Calculated properties

Task: estimate the r2SCAN+rVV10 result for Ca2Pd2TeSeO12 [C2].
Answer: cell volume V (Z = 2) 444.8 Å³

Q: What does DFT (r2SCAN) give for CoPS [P21/c]?
A: The cell volume V (Z = 4) is 157.8 Å³.